formula; space group; method; unit cell volume [Å³]; number of formula units Z
Cs₃Cl₂Br; P6̄m2; PBE+D3(BJ); 261.8; 1